- orthorhombic CaLaGe3 [#63], (010) surface: RPBE adsorption energy of O by RPBE -0.82 eV
- orthorhombic NiP [#36], (100) surface: RPBE adsorption energy of O by RPBE 0.44 eV, adsorption energy of S by RPBE 0.15 eV, adsorption energy of O less that of S by RPBE 0.29 eV
- tetragonal Pd5AlSi [#123], (001) surface: RPBE adsorption energy of O by RPBE 0.22 eV, adsorption energy of CO by RPBE -1.09 eV, adsorption energy of O less that of CO by RPBE 1.31 eV